Crystal  Space group  Method  Remark  Result
V5Cr4Ru  R-3m  r2SCAN  -  total magnetic moment 1.81 μB/formula unit
K2Zn2W3O12  P1  r2SCAN  -  total magnetic moment 0.00 μB per formula unit
TiVO4  Pmmm  PBEsol  another spin order may be lower  magnetic moment 1.00 μB per formula unit
monoclinic Bi₃SbS₆  P2₁/m  r2SCAN+rVV10  -  total magnetic moment per formula unit 0.00 μB